Simulation summary

Within r2SCAN+rVV10, Ga2Te5 [I4/m, tetragonal] is found to have a vib. entropy (50 K) of 55.3 J/(mol K), a vib. entropy (100 K) of 133.0 J/(mol K), a vib. entropy (200 K) of 238.0 J/(mol K), a vib. entropy (298 K) of 304.5 J/(mol K), a vib. entropy (600 K) of 424.2 J/(mol K) and a vib. entropy (1000 K) of 513.1 J/(mol K).

Within DFT (r2SCAN), Al5La3O12 [Ia-3d, cubic] is found to have a vib. entropy (50 K) of 14 J/(mol K), a vib. entropy (100 K) of 62 J/(mol K), a vib. entropy (200 K) of 194 J/(mol K), a vib. entropy (298 K) of 320 J/(mol K), a vib. entropy (600 K) of 610 J/(mol K) and a vib. entropy (1000 K) of 852 J/(mol K).

Within DFT (r2SCAN), AuRb3Si4 [Pmmn, orthorhombic] is found to have a vib. entropy (50 K) of 69.6 J/(mol K), a vib. entropy (100 K) of 148.8 J/(mol K), a vib. entropy (200 K) of 255.2 J/(mol K), a vib. entropy (298 K) of 326.4 J/(mol K), a vib. entropy (600 K) of 460.8 J/(mol K) and a vib. entropy (1000 K) of 561.6 J/(mol K).

Within DFT (r2SCAN), CaY2S4 [Pnma] is found to have a vib. entropy (50 K) of 15.4 J/(mol K), a vib. entropy (100 K) of 60.2 J/(mol K), a vib. entropy (200 K) of 146.3 J/(mol K), a vib. entropy (298 K) of 207.9 J/(mol K), a vib. entropy (600 K) of 324.8 J/(mol K) and a vib. entropy (1000 K) of 413.0 J/(mol K).